rhombohedral SnBe2Ba2O6 (space group R-3m, no. 166) by DFT-HSE06 -> calculated band gap 4.77 eV
orthorhombic Ir4CrGd (space group Cmmm, no. 65) by DFT-r2SCAN -> calculated band gap 0.00 eV
trigonal Au7AgCu2CoO2 (space group P3m1, no. 156) by r2SCAN+rVV10 -> calculated band gap 0.00 eV
rhombohedral ThCa2P2Br2 (space group R-3m, no. 166) by DFT-HSE06 -> calculated band gap 1.72 eV
ScYN2 (space group P4/nmm) by DFT-PBEsol -> calculated band gap 0.00 eV
sphalerite zinc monoselenide by GW (G₀W₀@PBE) -> calculated band gap 2.36 eV; vs lab value: band gap = 2.7 eV (zincblende, 298 K)
Li2Th(CN2)3 (space group P6322) by DFT-r2SCAN -> calculated band gap 4.12 eV
3C-carborundum, +2.4% strain applied along the [110] axis by rSCAN -> calculated band gap 1.51 eV; vs lab value: unstrained SiC (3C, F-43m): band gap = 2.36 eV (approximate)
tetragonal beryllium difluoride (BeF2) (space group I-4, no. 82) by DFT-r2SCAN -> calculated band gap 9.35 eV
trigonal dititanium carbide (Ti2C) (space group P-3m1, no. 164) by DFT-r2SCAN -> calculated band gap 0.00 eV
rhombohedral Ag6SbAsS6 (space group R3, no. 146) by DFT-r2SCAN -> calculated band gap 1.26 eV
SrCo2PtO6 (space group C2/m), no spin by r2SCAN+U -> calculated band gap 2.62 eV
triclinic PdCu2Cs4S6 (space group P-1, no. 2) by r2SCANh -> calculated band gap 1.88 eV
trigonal SnHgCs2 (space group P3121, no. 152) by DFT-r2SCAN -> calculated band gap 0.55 eV
HT-InLi3Br6 by DFT-HSE06 -> calculated band gap 3.61 eV
AlSbI6 (space group C2/m) by DFT-HSE06 -> calculated band gap 2.75 eV
tetragonal Mn2NaSbSe (space group I4mm, no. 107) by r2SCAN+rVV10 -> calculated band gap 0.57 eV
BaH(BH4) (space group Pmmn) by DFT-HSE06 -> calculated band gap 4.25 eV
Cu3I2Cl (space group Cmc21) by HSE06+D3 -> calculated band gap 2.70 eV
orthorhombic SiSeS (space group Cmmm, no. 65) by DFT-HSE06 -> calculated band gap 3.60 eV
rhombohedral AgLaO2 (space group R-3m, no. 166) by DFT (LDA) -> calculated band gap 2.93 eV
cristobalite-like boron orthophosphate by HSE06@PBE -> calculated band gap 9.57 eV
Rb2Hf3O7 (space group P2/m) by r2SCAN+rVV10 -> calculated band gap 4.70 eV
orthorhombic CuBiSe2 (space group Pnma, no. 62) by DFT-HSE06 -> calculated band gap 1.02 eV